DFT results

We ran r2SCAN+rVV10 on UB$_2$O$_6$ in C2 and found that its G is 37.1 GPa and its Young's modulus is 91.1 GPa.
When barium manganese titanium oxide (Ba$_2$MnTiO$_6$) in R3m is calculated with r²SCAN, the G is 72 GPa and the Young's modulus is 183 GPa.